We ran r2SCAN+rVV10 on FeVO3 (P63/mmc) and found that its energy lowering from the most stable collinear to a non-collinear spin structure is 0.0 meV per magnetic atom, its energy lowering due to spin noncollinearity with the structure frozen is 0.0 meV per magnetic atom, its E(lowest coplanar or collinear) − E(noncoplanar) is 0.0 meV per magnetic atom, its stabilisation energy of the lowest-energy order found (collinear or non-collinear) with respect to the candidate's own magnetic order is 0.0 meV per magnetic atom, its net magnetic moment per magnetic atom with unconstrained spin directions is 1.64 μ_B and its magnetization allowing for noncollinear spins is 0.74 T.
We ran r2SCAN+U on rhombohedral CrMoO3 (R3c) and found that its energy lowering from the most stable collinear to a non-collinear spin structure is 0.0 meV per magnetic atom, its energy lowering due to spin noncollinearity with the structure frozen is 0.0 meV per magnetic atom, its E(lowest coplanar or collinear) − E(noncoplanar) is 0.0 meV per magnetic atom, its stabilisation energy of the lowest-energy order found (collinear or non-collinear) with respect to the candidate's own magnetic order is 0.0 meV per magnetic atom, its net magnetic moment per magnetic atom with unconstrained spin directions is 0.00 μ_B and its magnetization allowing for noncollinear spins is 0.00 T.